Computed values

With r²SCAN, we obtain for a half-Heusler MgNiSb(110) slab (F-43m, cubic) (outermost layer MgNiSb, subsurface MgNiSb) an isotropic surface stress f (tensile positive) of 0.8 N/m.